{"compound": "YNbRh2Sb2", "space_group": "Pmn21", "system": "electrons", "method": "HSE06 with spin–orbit coupling", "Seebeck coefficient at 300 K (doping 1e+18 per cm³) [μV/K]": -486, "Seebeck coefficient at 300 K (doping 1e+19 per cm³) [μV/K]": -293, "Seebeck coefficient at 300 K (doping 1e+20 per cm³) [μV/K]": -137, "Seebeck coefficient at 300 K (doping 1e+21 per cm³) [μV/K]": -53}
{"compound": "orthorhombic In3BP3As", "space_group": "Amm2", "method": "PET-OMat-S (machine-learned potential)", "remark": "without LO-TO splitting", "highest zone-center phonon [cm-1]": 570}
{"compound": "orthorhombic K2P3", "space_group": "Fddd", "method": "r²SCAN and r²SCAN+rVV10", "highest polar longitudinal frequency [cm-1]": 517}
{"compound": "monoclinic TiTeSe", "space_group": "C2/m", "method": "r²SCAN+rVV10", "interband ε2 (3 eV)": 9.1, "interband ε2 (5 eV)": 5.7}
{"compound": "orthorhombic LaCe2Rh2Pd2Si4", "space_group": "Immm", "method": "r2SCAN meta-GGA", "volume [Å³/atom]": 20}
{"compound": "Nb(110)/NbC(110) interface", "method": "r²SCAN+rVV10", "spacing [Å]": 1.63}
{"compound": "I41/a SrZnF4(001) on F-43m GaP(100)", "method": "r²SCAN+rVV10", "work of separation [J/m²]": 0.996, "shortest distance across [Å]": 2.07, "interface dipole [eV]": -1.82}
{"compound": "triclinic C10H20O2Si", "space_group": "P-1", "method": "r²SCAN+rVV10", "formation energy [eV/atom]": -0.3}
{"compound": "orthorhombic CdHg2S2Se", "space_group": "Cmc2_1", "system": "Se-site Cl, substituted fraction x = 1/6", "method": "PBEsol+D3(BJ)", "theoretical gap between filled and empty levels [eV]": 0.000}
{"compound": "Si-Ba-Al-O-N glass (cation ratio Si:Ba:Al = 75:15:10, N/(N+O) = 0.16)", "method": "r²SCAN+rVV10", "remark": "a learned potential made the glass; the cells have voids", "mean Born charge (Al) [e]": 2.76, "mean Born charge (Ba) [e]": 2.59, "mean Born charge (N) [e]": -2.07, "mean Born charge (O) [e]": -1.76, "mean Born charge (Si) [e]": 3.15}
{"compound": "rhombohedral FeSb3(PO4)6", "space_group": "R3", "method": "r²SCAN+U", "theoretical band gap [eV]": 3.4}
{"compound": "orthorhombic LiSr2NH2", "space_group": "Pnma", "system": "(0 0 1) face, top layer H (out of LiH), then Li (out of LiH) and Sr", "method": "r2SCAN meta-GGA", "surface energy [J/m2]": 0.4}